Simulation summary

Formula	Symmetry	Theory	Result
intermetallic Y3Ga	I-4	DFT-r2SCAN	energy above the convex hull 65 meV atom⁻¹; cohesion energy 4.14 eV/atom; D(EF) 0.92 per eV per atom; unenhanced Sommerfeld coefficient γ 8.68 mJ/(mol K²); mass density 4.86 g/cm3
Hf2AlN MAX phase	P63/mmc	r2SCAN+rVV10, quasi-harmonic to first order, at constant pressure, with the electrons' part, if any	r2SCAN isobaric heat capacity at 300 K 87.2 J/(mol K)
gold vanadium telluride (AuVTe4)	P21/c	r2SCAN+rVV10	energy above the convex hull 52 meV atom⁻¹; cohesion energy 3.38 eV/atom; D(EF) 0.34 per eV per atom; unenhanced Sommerfeld coefficient γ 4.80 mJ/(mol K²); mass density 8.07 g/cm3; formation energy E_f calculated with spin–orbit coupling (SOC) -0.247 eV/atom
copper zirconium telluride (Cu4ZrTe4)	I-42m	r2SCAN+rVV10	CV,m at 50 K 93.6 J/(mol K); CV,m at 100 K 167.4 J/(mol K); CV,m at 200 K 207.0 J/(mol K); CV,m at 298 K 216.0 J/(mol K); CV,m at 600 K 222.3 J/(mol K); CV,m at 1000 K 224.1 J/(mol K)